Calculated properties

Crystal; Symmetry; Theory; Result
TbNi2B2C; I4/mmm; r2SCAN; "unit cell volume 129.2 Å³; number of atoms in the cell 12"
B2 NiGa; Pm-3m; rev-vdW-DF2; "unit cell volume (2 atoms) 24.27 Å³; volume per atom 12.14 Å³"